Computed values

[a learned potential] trigonal Zn₃P₂F₂ (P3̄m1, no. 164): E(lowest other structure from search) − E(this crystal) after MLIP-only relaxation of both = -251 meV/atom
[r2SCAN meta-GGA] monoclinic Eu₅Nb₄O₁₆(AsO₄) (C2/c, no. 15): formation enthalpy = -2.98 eV per atom
[HSE06 hybrid DFT] orthorhombic Sr₃P₄ (Fdd2, no. 43): computed Eg (direct) = 1.69 eV
[r²SCAN+rVV10] tetragonal BaAgInP₂ (I4̄m2, no. 119): mass per unit volume = 5.92 g cm⁻³, signed distance to the hull of all other phases (positive above) = 71 meV/atom, E_coh = 3.65 eV per atom
[DFT (PBEsol)] cubic perovskite lithium barium fluoride, at 2 GPa: frequency of the lowest Γ-point optical mode (negative values denote imaginary frequencies) = 141.9 cm-1, directionally averaged lattice thermal conductivity κL at 300 K = 3.482 W m⁻¹ K⁻¹, average lattice thermal conductivity of the isotopically pure crystal at 300 K = 3.494 W m⁻¹ K⁻¹
[GFN1-xTB (tight binding)] tetragonal Si₂CGe (I4̄2d, no. 122), -1% biaxial strain in the (001) plane: ΔE vs. the undeformed cell = 1.813 meV/atom, mean biaxial stress (tension positive) = -1.827 GPa
[isotropic Eliashberg theory in r²SCAN] rhombohedral Ba₂Pd (R3̄m, no. 166): isotropic Eliashberg Tc (r2SCAN) = 0.0 K
[VASP (PBEsol with hybrid band edges)] SnS:Na (N_Na = 10^18.75 cm⁻³, T_growth = 350 °C, anion share = 1): log10 of the hole concentration in cm⁻³ = 18.84, acceptor level above the valence band maximum = 0.00140 eV, chemical potential excess over saturation = -0.291 eV
[r2SCAN meta-GGA] trigonal YbAl₂C₂ (P3̄m1, no. 164) (remark: the magnetic order is undecided): magnetic moment per atom = 0.03 μ_B/atom
[r²SCAN+rVV10] NbSeI3 (C2/c): computed bandgap energy = 0.88 eV
[DFT (PBEsol)] trigonal Ga₂AlSb₃ (P3m1, no. 156): ΘD (elastic) = 263.3 K
[HSE06 hybrid DFT] cubic NaIn₂GaF₆ (Fm3̄m, no. 225): computed Eg (direct) = 4.02 eV
[r2SCAN meta-GGA] hcp Y (P63/mmc): N(E) within ~0.2 eV of EF = 1.811 states/eV per atom, mean Fermi velocity ⟨vF⟩ = 2.827 10⁵ m/s
[HSE06 hybrid DFT] hexagonal KMnH₃ (P6₃/mmc, no. 194): computed Eg (direct) = 2.41 eV, mass per unit volume = 2.09 g cm⁻³
[GW (G0W0 from PBEsol)] wurtzite zinc(II) sulfide, at 4 GPa: computed bandgap energy = 3.64 eV [lab value: ZnS (2H, P63mc) at ambient pressure: band gap = 3.91 eV (2 K, gap at Gamma)]
[DFT-LDA] rhombohedral ordered In₀.₅Ga₀.₅Se (R3m, no. 160), freestanding sheet, 3 layers: energy of cleavage = 0.17 J/m²
[PET-OMAD-S (machine-learned potential)] delafossite ScCuO₂ (R3̄m, no. 166): frequency of the lowest Γ-point optical mode (negative values denote imaginary frequencies) = 116.7 cm-1
[r2SCAN meta-GGA] trigonal MnGe₅As₂ (P3m1, no. 156): magnetic moment per atom = 0.00 μ_B/atom
[r2SCAN meta-GGA] orthorhombic NaAu₂Sn (Cmcm, no. 63): V/N = 22.0 Å³ per atom
[DFT (PBE)] CdPbO2 (P21/m), (010) surface, 6.0 Å film: surface IP = 4.93 eV
[vdW-DF-cx] rhombohedral Tl₂Sn₂Te₃ (R3̄m, no. 166): formation enthalpy = -0.25 eV per atom
[HSEsol] tetragonal LiBaYAs₂ (I4̄m2, no. 119): computed Eg (direct) = 1.07 eV, mass per unit volume = 4.75 g cm⁻³, signed distance to the hull of all other phases (positive above) = 160 meV/atom
[r2SCAN meta-GGA] orthorhombic rubidium peroxide (Immm, no. 71): heavier-carrier mean m* = 2.99 m_e, heavier-to-lighter carrier mean effective mass ratio = 4.18
[HSE06 hybrid DFT] monoclinic rubidium hexafluoroscandate (P2₁/c, no. 14): computed Eg (direct) = 8.69 eV